According to r²SCAN, CaAgAuGa2 in No. 44 has a Drude plasma frequency of 5.84 eV, an RMS Fermi velocity of 7.44 ×10⁵ m/s, a ρ·λ of 12.1 ×10⁻¹⁶ Ω m², a ħω_p,min of 5.47 eV, a largest principal value of ω_p of 6.03 eV and a product of bulk resistivity and mean free path (ρ_0λ) along the optimal axis of 11.4 ×10⁻¹⁶ Ω m².